Calculated properties

La3RhAu (space group Cmcm) | r2SCAN | volume of the conventional unit cell: 601.5 Å³ | number of formula units Z: 4
Np2Mo3Si4 (space group P21/c) | r2SCAN | unit-cell volume (Z = 2): 305.8 Å³ | volume per atom: 16.99 Å³
AlBN2 (space group R3m) | PBEsol | unit cell volume (hexagonal axes): 98.36 Å³ | number of atoms in the cell: 12 | volume per atom: 8.196 Å³
NaCsSeO4 (space group I-4) | HSE06 | unit cell volume (14 atoms): 330.4 Å³
Mn6CoZnC2 (space group Fm-3m) | r2SCAN | unit-cell volume: 488.8 Å³ | number of formula units Z: 4 | volume per atom: 12.22 Å³
EuYbHg2Bi4 (space group I4mm) | r²SCAN+rVV10 | conventional cell volume (16 atoms): 445.6 Å³ | volume per atom: 27.85 Å³
IrNi (space group P4/mmm) | PBEsol | volume of the unit cell (2 atoms): 24.56 Å³
SnSe (space group P3m1) | LDA (remark: doubtful: it relaxed to a cell whose proportions differ from the given one's by over 8%) | conventional cell volume: 54.02 Å³ | number of atoms in the cell: 2 | volume per atom: 27.01 Å³
Ni34Zr3O40 (space group I4/mmm) | r²SCAN+U | volume of the unit cell (154 atoms): 1497 Å³
SnTe3 (space group P4/nmm) | HSE06 | volume of the conventional unit cell (8 atoms): 253.9 Å³
lautite (CuAsS) (space group Pnma) | PBEsol | unit cell volume (Z = 4): 226.3 Å³ | volume per atom: 18.86 Å³
Rb2TeSOF4 (space group Cm) | SevenNet-0 (machine-learned potential) | unit-cell volume (18 atoms): 382.2 Å³
La3Re2O9 (space group P-1) | r2SCAN | volume of the conventional unit cell (28 atoms): 389.8 Å³
Sr2IrO3 (space group Immm) | r2SCAN | unit cell volume: 181.7 Å³ | number of formula units Z: 2 | volume per atom: 15.14 Å³
Pt3GeSe5 (space group Pnma) | r²SCAN+rVV10 | conventional cell volume (72 atoms): 1439 Å³
ordered Sc2CS0.5Se0.5 (space group P-6m2) | PBEsol | volume of the conventional unit cell: 122.9 Å³ | number of atoms in the cell: 8 | volume per atom: 15.36 Å³
Pr2BiN (space group P4/nmm) | r²SCAN+rVV10 | volume of the unit cell (Z = 2): 212.8 Å³
Pt2Ni3AgAl6 (space group Amm2) | PET-OMat-S (machine-learned potential) | unit cell volume (24 atoms): 327.5 Å³ | volume per atom: 13.64 Å³
MgSeO4 (space group Cmcm) | RPBE | conventional cell volume: 322.3 Å³ | number of atoms in the cell: 24 | volume per atom: 13.43 Å³
In4NPAs2 (space group P3m1) | GFN1-xTB (tight binding) | cell volume V (Z = 1): 196.9 Å³
ZrNbNi12Sb2 (space group I4/mmm) | PET-OMat-S (machine-learned potential) | unit cell volume: 411.1 Å³ | number of atoms in the cell: 32
rhombohedral BiFeO3 | PBE | cell volume V (hexagonal axes, 30 atoms): 383.1 Å³
Ta4Ir (space group I4/m) | HSEsol | volume of the conventional unit cell: 167.2 Å³ | number of atoms in the cell: 10
Ga4Al2AsP5 (space group Cm) | PBEsol | cell volume V (24 atoms): 494.8 Å³ | volume per atom: 20.62 Å³
V3Mn (space group Pm-3n) | PBE | cell volume V (Z = 2): 101.8 Å³
Zr5Sc3Si (space group Fmm2) | MACE-MPA-0 (machine-learned potential) | unit cell volume (36 atoms): 775.4 Å³ | volume per atom: 21.54 Å³
Mn2ScS4 (space group P41) | r2SCAN | unit cell volume: 561.1 Å³ | number of atoms in the cell: 28
BaZn2Sb (space group P4mm) | HISS | conventional cell volume (Z = 1): 118.1 Å³
Sc4BiSb3 (space group Pm-3m) | r2SCAN | unit cell volume (8 atoms): 207.0 Å³ | volume per atom: 25.88 Å³
ZnSbP (space group P3m1) | r²SCAN+rVV10 | unit-cell volume: 59.35 Å³ | number of atoms in the cell: 3 | volume per atom: 19.78 Å³
Sr16RuV7O32 (space group P4/mmm) | r²SCAN+U | cell volume: 742.0 Å³ | number of formula units Z: 1
ScTi2RuN (space group I4/mcm) | SevenNet-0 (machine-learned potential) | unit-cell volume (20 atoms): 295.0 Å³